Computed values

[r²SCAN+rVV10] TaNiSe3 (P21/m, monoclinic): unscreened plasma energy of free electrons = 2.24 eV, least unscreened plasma energy over polarisations = 1.42 eV, lowest plasmon = 20.09 eV, sunlight absorbed by an opaque piece = 60 %, daylight through a 10 nm film = 40 %, width of hyperbolic range = 0.00 eV
[HSE06 + SOC] PbSe (Cmcm, orthorhombic), holes: highest power factor over relaxation time (300 K) = 19 ×10¹⁰ W/(m K² s), highest power factor over relaxation time (600 K) = 48 ×10¹⁰ W/(m K² s), highest power factor over relaxation time (900 K) = 92 ×10¹⁰ W/(m K² s)